DFT results

Compound & Space group & Case & Theory & Remark & Result \\
\hline
(110) Ag2ZnSiSe4 surface & I-4 & terminated by a half-occupied layer of AgZn over Se, from the bulk band edges & r²SCAN & - & surface electron affinity 4.35 eV \\
SrPd2SnSi & P4/nmm & - & PBEsol + spin-orbit coupling & - & plasma energy 4.7 eV; root mean square Fermi speed 0.60 ×10⁶ m/s; coupling weighted logarithmic mean phonon energy 9.5 meV; coupling weighted root mean square phonon energy 14 meV; lambda times mean square phonon energy 120 meV²; phonon energy below which half of lambda lies 9.0 meV \\
ordered Rb0.5K0.5TlAg2Te2 & C2/m & - & r²SCAN & - & lowest optical phonon at the zone centre (negative if imaginary) 29.03 cm⁻¹ \\
Rh6In2N & Fm-3m & - & r²SCAN & - & nearest neighbours (Rh–N) 2.03 Å; nearest neighbours (Rh–In) 2.83 Å \\
La3CrSe6 & Pnnm & - & r2SCAN+rVV10 & - & net magnetic moment 0.30 μB per atom \\
Ba2CeThP4 & P2/m & - & r2SCAN+rVV10 & - & calculated least direct gap 0.71 eV; calculated band gap with spin-orbit coupling 0.63 eV \\
Na5Hf2F13 & C2/m & O on F's site, site 2d at 0 0.5 0.5, in the growth that favours it most & r2SCAN with HSE06 band edges & - & formation energy with Fermi level at valence band top (charge -1) 5.50 eV \\
SrAg2BiF8 & P-1 & (012) surface, ending in F over F, F and F & r²SCAN & - & moment within spheres of topmost atoms (Ag) 0.03 μB \\
SrGaF6 & R-3m & - & r²SCAN & - & mean Bader basin volume (Sr) 16.2 Å³; mean Bader basin volume (Ga) 6.4 Å³; mean Bader basin volume (F) 13.1 Å³ \\
Ba2PdGe2 & C2/m & - & r²SCAN & - & interband ε2 (0.5 eV) 49; interband ε2 (0.75 eV) 21; interband ε2 (1 eV) 17; interband ε2 (1.25 eV) 16; interband ε2 (1.5 eV) 13; interband ε2 (2 eV) 11 \\
In2AsP & I-42d & P vacancy, in the growth that favours it most & r2SCAN+rVV10 with HSE06 band edges & further charges may be stable & formation energy with Fermi level in mid gap 1.70 eV \\
Fe2NiAl & P4/mmm & - & r²SCAN & - & width of hyperbolic range 0.00 eV; mean interband ε2 from 800 to 2500 nm 43 \\
(11-20) Co4NiCu surface & P3m1 & t_film = 7.4 Å & vdW-DF & - & net magnetic moment 1.23 μB per atom \\
RbLaSiS4 & Pnma & - & r2SCAN + spin-orbit coupling & - & r2SCAN gap with the coupling 3.15 eV \\
silver indium sulfide (101)/zinc tin phosphide (101), lattice match 2 & - & - & r2SCAN+rVV10 & - & work of separation 1.12 J/m²; shortest distance across 2.25 Å; interface dipole 0.68 eV \\
Nb3PdS6 & R-3 & - & GGA-PBEsol & without LO-TO splitting & highest zone-center phonon frequency 375 cm⁻¹ \\
CuInGa4Se8 & P-42m & - & PET-OMAD-S (machine-learned potential) & - & elastic constant C44 28.10 GPa; Poisson's ratio (Hill average) 0.262; longitudinal speed of sound in a polycrystal 3.609 km/s; transverse speed of sound in a polycrystal 2.048 km/s; elastic Debye temperature 235.3 K \\
TiOsGe & Ima2 & (231) surface & r²SCAN & - & surface energy 1.92 J/m² \\
Eu2Ge & Pnma & - & r²SCAN & metallic, and in good metals electrons carry most of the heat & bulk over shear modulus 2.05; longitudinal sound speed 2.82 km/s; transverse sound speed 1.53 km/s; mean sound speed 1.71 km/s; Debye temperature 164 K; minimum lattice thermal conductivity 0.34 W/(m K) \\
ordered Ba0.5Ca0.5CO3 & P321 & Cl at the O position, on the 6g position, fractional coordinates 0.18, 0.65, 0.18 & HSE & - & transition level above valence band (+1/-1) 3.19 eV; transition level below conduction band (+1/-1) 2.91 eV \\
IrGa3 & P4_2/mnm & - & r2SCAN + spin-orbit coupling & The undoped crystal's own electrons and holes change the coefficient by 10 μV/K or more up to 10²⁰ per cm³ at 300 K, up to 10²⁰ at 600 K and up to 10²¹ at 900 K, and the second set's often at heavier doping and lower temperature too. Those values, of which some even have their sign reversed, hang on the gap, and on giving electrons and holes the same relaxation time. HSE06 gives these bands no gap & undoped conductivity over relaxation time (300 K) 1.3 ×10¹⁸ per Ω m s; undoped conductivity over relaxation time (600 K) 4.0 ×10¹⁸ per Ω m s; undoped conductivity over relaxation time (900 K) 8.2 ×10¹⁸ per Ω m s \\
BaSr5Au6 & Cmmm & - & r²SCAN & - & states at Fermi level with spin-orbit coupling 0.64 per eV per atom \\
YScBrCl2 & C2/m & - & r2SCAN+rVV10 & - & hole mass (along b) 6.4 m_e; hole mass (at 13° from a) 24 m_e \\
La3TaO7(110)/Ag2BaGeS4(100) heterostructure & - & - & r2SCAN+rVV10 with HSE06 band edges & - & valence offset (film less substrate) -1.84 eV; conduction offset (film less substrate) 1.46 eV \\
Ag2PbS3 & Cmc21 & - & vdW-DF3-opt2 & - & volume 25.4 Å³ per atom \\
KTa3S6 & P-62m & - & r²SCAN & - & largest atomic moment 0.05 μB; magnetisation 0.02 T; size of the spin polarisation at Fermi level 11 % \\
Ca3GaN3 & Cmcm & - & r²SCAN & - & mean phonon frequency (Ca) 216 cm-1; mean phonon frequency (Ga) 210 cm-1; mean phonon frequency (N) 416 cm-1 \\
Cs2US4 & I4/mmm & - & HSE & - & calculated band gap 1.40 eV \\
BaAu3Ga & I4mm & - & r²SCAN & - & volume 23.6 Å³ per atom \\
U4Os7Si6 & I4/mmm & - & r²SCAN & - & shear modulus 37 GPa; Young's modulus 105 GPa \\
ScC6N9 & R32 & spin-unpolarized & r2SCAN+rVV10 & - & density 1.18 g/cm³; cohesive energy 5.84 eV/atom \\
K2CrNpTe4 & P2/m & - & r2SCAN+rVV10 & - & plasma frequency 1.08 eV; rms Fermi velocity 2.68 ×10⁵ m/s; resistivity times mean free path 120 ×10⁻¹⁶ Ω m²; lowest plasma frequency 0.54 eV; highest plasma frequency 1.63 eV; resistivity times mean free path along best axis 58.5 ×10⁻¹⁶ Ω m² \\